Computed values

PrCuS2 in P2_1/c; r²SCAN (remark: 4f levels left out); convex hull distance ΔE_hull 0.0 meV atom⁻¹; D_calc 5.49 g/cc